{"compound": "ZrFe3Ge2", "space_group": "P63/mmc", "method": "DFT-r2SCAN", "interband ε_2 at 3 eV": 11, "interband ε_2 at 5 eV": 9.9}
{"compound": "Sc4MgAg5", "space_group": "P4/mmm", "method": "DFT-r2SCAN", "interband ε_2 at 0.5 eV": 56, "interband ε_2 at 0.75 eV": 25, "interband ε_2 at 1 eV": 14, "interband ε_2 at 1.25 eV": 11, "interband ε_2 at 1.5 eV": 10, "interband ε_2 at 2 eV": 8.3}
{"compound": "Ni4Pd5", "space_group": "I4/mmm", "method": "DFT-r2SCAN", "interband ε_2 at 3 eV": 10, "interband ε_2 at 5 eV": 5.1}
{"compound": "Li2CaIn", "space_group": "Fm-3m", "method": "DFT-r2SCAN", "interband ε_2 at 3 eV": 12, "interband ε_2 at 5 eV": 4.1}
{"compound": "Sr3Pd4Ge2", "space_group": "C2/m", "method": "DFT-r2SCAN", "interband ε_2 at 0.5 eV": 48, "interband ε_2 at 0.75 eV": 30, "interband ε_2 at 1 eV": 20, "interband ε_2 at 1.25 eV": 17, "interband ε_2 at 1.5 eV": 14, "interband ε_2 at 2 eV": 11}
{"compound": "full-Heusler Co2VGa", "method": "DFT-r2SCAN", "interband ε_2 at 0.5 eV": 16, "interband ε_2 at 0.75 eV": 20, "interband ε_2 at 1 eV": 15, "interband ε_2 at 1.25 eV": 9.2, "interband ε_2 at 1.5 eV": 11, "interband ε_2 at 2 eV": 58}
{"compound": "MgZr12Al3", "space_group": "P4/mmm", "method": "DFT-r2SCAN", "interband ε_2 at 0.5 eV": 77, "interband ε_2 at 0.75 eV": 65, "interband ε_2 at 1 eV": 51, "interband ε_2 at 1.25 eV": 40, "interband ε_2 at 1.5 eV": 31, "interband ε_2 at 2 eV": 22}
{"compound": "Cu2NiS4", "space_group": "Imma", "method": "DFT-r2SCAN", "interband ε_2 at 3 eV": 7.4, "interband ε_2 at 5 eV": 3.4}
{"compound": "ordered Ba1.5Ca1.5Ag2", "space_group": "Amm2", "method": "DFT-r2SCAN", "interband ε_2 at 0.5 eV": 75, "interband ε_2 at 0.75 eV": 46, "interband ε_2 at 1 eV": 32, "interband ε_2 at 1.25 eV": 22, "interband ε_2 at 1.5 eV": 15, "interband ε_2 at 2 eV": 7.7}
{"compound": "LaYGa6", "space_group": "P4/mmm", "method": "DFT-r2SCAN", "interband ε_2 at 3 eV": 10, "interband ε_2 at 5 eV": 7.0}
{"compound": "BiPt2Te3", "space_group": "P-3m1", "method": "r²SCAN+rVV10", "interband ε_2 at 0.5 eV": 71, "interband ε_2 at 0.75 eV": 46, "interband ε_2 at 1 eV": 46, "interband ε_2 at 1.25 eV": 36, "interband ε_2 at 1.5 eV": 21, "interband ε_2 at 2 eV": 21}
{"compound": "iridium monoboride", "space_group": "P4/nmm", "method": "DFT-r2SCAN", "interband ε_2 at 3 eV": 8.9, "interband ε_2 at 5 eV": 13}
{"compound": "Rb2AgCuBr4Cl2", "space_group": "I4/mmm", "method": "r²SCAN+U+rVV10", "interband ε_2 at 3 eV": 0.35, "interband ε_2 at 5 eV": 0.81}
{"compound": "Cu8Au2Ge", "space_group": "C2/m", "method": "DFT-r2SCAN", "interband ε_2 at 0.5 eV": 129, "interband ε_2 at 0.75 eV": 52, "interband ε_2 at 1 eV": 35, "interband ε_2 at 1.25 eV": 26, "interband ε_2 at 1.5 eV": 19, "interband ε_2 at 2 eV": 14}
{"compound": "Y2Mg3Ag9", "space_group": "C222", "method": "DFT-r2SCAN", "interband ε_2 at 3 eV": 6.6, "interband ε_2 at 5 eV": 4.9}
{"compound": "LaGaAl2", "space_group": "Amm2", "method": "DFT-r2SCAN", "interband ε_2 at 3 eV": 14, "interband ε_2 at 5 eV": 9.9}
{"compound": "Hf2BBi", "space_group": "P63/mmc", "method": "DFT-r2SCAN", "interband ε_2 at 0.5 eV": 28, "interband ε_2 at 0.75 eV": 26, "interband ε_2 at 1 eV": 24, "interband ε_2 at 1.25 eV": 25, "interband ε_2 at 1.5 eV": 28, "interband ε_2 at 2 eV": 23}
{"compound": "SrFe4Al8", "space_group": "I4/mmm", "method": "DFT-r2SCAN", "interband ε_2 at 0.5 eV": 55, "interband ε_2 at 0.75 eV": 38, "interband ε_2 at 1 eV": 33, "interband ε_2 at 1.25 eV": 28, "interband ε_2 at 1.5 eV": 20, "interband ε_2 at 2 eV": 17}
{"compound": "ordered BaIn2.5Ga1.5", "space_group": "P-4m2", "method": "DFT-r2SCAN", "interband ε_2 at 3 eV": 15, "interband ε_2 at 5 eV": 4.4}
{"compound": "Mg4Au2Ge", "space_group": "R-3m", "method": "DFT-r2SCAN", "interband ε_2 at 0.5 eV": 51, "interband ε_2 at 0.75 eV": 58, "interband ε_2 at 1 eV": 52, "interband ε_2 at 1.25 eV": 44, "interband ε_2 at 1.5 eV": 31, "interband ε_2 at 2 eV": 26}
{"compound": "LaZnSn", "space_group": "P63/mmc", "method": "DFT-r2SCAN", "interband ε_2 at 0.5 eV": 6.7, "interband ε_2 at 0.75 eV": 5.2, "interband ε_2 at 1 eV": 7.9, "interband ε_2 at 1.25 eV": 19, "interband ε_2 at 1.5 eV": 33, "interband ε_2 at 2 eV": 13}
{"compound": "CaLa4Sb5", "space_group": "Immm", "method": "r²SCAN+rVV10", "interband ε_2 at 3 eV": 10, "interband ε_2 at 5 eV": 9.3}
{"compound": "Gd5Ga3", "space_group": "P4/ncc", "method": "DFT-r2SCAN", "interband ε_2 at 0.5 eV": 49, "interband ε_2 at 0.75 eV": 44, "interband ε_2 at 1 eV": 39, "interband ε_2 at 1.25 eV": 32, "interband ε_2 at 1.5 eV": 25, "interband ε_2 at 2 eV": 14}
{"compound": "LaAg2In", "space_group": "Fm-3m", "method": "DFT-r2SCAN", "interband ε_2 at 3 eV": 9.5, "interband ε_2 at 5 eV": 7.3}